First-principles data

formula, space group, system, theory, remark, result
2H-AgGaO2, -, at T = 600 K, r²SCAN, -, median free path of the heat carriers 17 nm; median vg of heat-carrying phonons 3.6 km s⁻¹; median τ of heat-carrying phonons 4.9 ps
MnNi3Pt, "I4mm, tetragonal", -, PBEsol, not the ground state, net spin moment 0.80 Bohr magnetons per atom
CaV2O5, "Cmcm, orthorhombic", -, r2SCAN+U, -, hole effective mass along the a axis 2.6 m0
Pd2Cu, I4/mmm, -, r²SCAN, -, DOS at EF 0.96 per eV per atom
SrCo2Ge2, I4/mmm, -, SevenNet-l3i5 (machine-learned potential), -, minimum optical phonon frequency ω_min at the Γ point (imaginary modes negative) 119.0 1/cm
Pb3Se4, Pbam, -, MACE-MPA-0 (machine-learned potential), without LO-TO splitting, highest phonon wavenumber at q = 0 (without LO–TO splitting) 149 1/cm
Y3RuN, "Cmcm, orthorhombic", -, r²SCAN, -, C44 18.2 GPa; C55 52.5 GPa; C66 43.0 GPa
BaY(BO3)2, R-3, -, r²SCAN, -, compression modulus 77 GPa
CuMn3N4(100), "I4/mmm, tetragonal", -, r²SCAN, -, γ_surf 1.03 J m⁻²
Ca4CuAl3, Pmm2, -, r²SCAN, -, unscreened free-electron (Drude) plasma energy 3.72 eV; lowest unscreened intraband plasma energy over electric-field directions 1.33 eV; energy of the lowest-lying plasmon 11.41 eV; plasmonic figure of merit −ε′/ε″ at 633 nm 0.66; solar absorptivity of the opaque material 35 %; T_lum (film thickness 10 nm) 40 %
Sc5Si6, "P2/m, monoclinic", "point defect Zr(Sc) (site 2 of 3), substituted fraction x = 1/20", HISS, -, electronic density of states near the Fermi level (within about 0.4 eV) 0.309 states/eV per atom
Ca6SnO8, Fm-3m, at 600 K, r²SCAN, -, frequency below which phonons contribute 50% of κL in 100 nm grains 95 1/cm; frequency below which phonons contribute 90% of κL in 100 nm grains 268 1/cm
Mg3P2O8, "Cmce, orthorhombic", -2% (001) biaxial strain, HSE06, -, theoretical Eg^dir 7.807 eV
Sr4Re6O19, "P-3m1, trigonal", -, r²SCAN, -, "absolute ratio of negative- to positive-Grüneisen mode contributions to thermal expansion at 300 K, calculated with r²SCAN 4 %; mean linear thermal expansion coefficient at 300 K within the full quasi-harmonic approximation (r2SCAN) 4.3 ppm/°C"
PtIn2 (110)/Bi2Al4O9 (010), -, -, r2SCAN+rVV10, -, closest atomic contact across the interface 2.25 Å; interface dipole (ID) 0.883 eV
Tb2MgSe4, "Fd-3m, cubic", -, r²SCAN, 4f moments left out, net spin moment 0.00 Bohr magnetons per atom
"cubic CuI (110)/PbZrO3 (100), coincidence cell 2", -, -, r2SCAN+rVV10, -, separation work 0.533 J m⁻²; closest atomic contact across the interface 1.94 Å; interface dipole (ID) 0.555 eV
SrPb3OSe3(112), "P4/mmm, tetragonal", -, r2SCAN+rVV10, perhaps lowered by a distortion, γ_surf 0.23 J m⁻²
a-Si38.9O27.5N33.6, -, -, r2SCAN with HSE06's shift, a learned potential made the glass, theoretical optical band gap Eg from the Tauc plot 4.80 eV; n (λ = 633 nm) 1.821
Ti2CoNiIr2Al2, "P-4m2, tetragonal", -, r²SCAN, -, ρλ product along the least favorable axis 14.8 ×10⁻¹⁶ Ω m²
SrPdGa, P-6m2, -, r²SCAN, -, "intraband plasma frequency 5.55 eV; rms electron group velocity at EF 6.40 ×10⁵ m/s; ρ0λ product 11.9 ×10⁻¹⁶ Ω m²; min. plasma freq. 4.24 eV; ωp,max 6.10 eV; product of resistivity and electron mean free path along the most favourable axis 10.6 ×10⁻¹⁶ Ω m²"
NaCl-type NpSb(001), -, t_film = 9.2 Å, SevenNet-0 (machine-learned potential), -, γ_surf 0.66 J m⁻²
HfMn3Co4, Im-3m, -, r²SCAN, -, density 9.51 g/cm3; ΔE vs. competing phases 44 meV per atom; cohesive energy (E_coh) 4.59 eV/atom; D(EF) 0.56 per eV per atom
Li2NiH5, "Cmcm, orthorhombic", -, HSE06, -, highest Ni on-site moment magnitude within atom-centered spheres 0.35 Bohr magnetons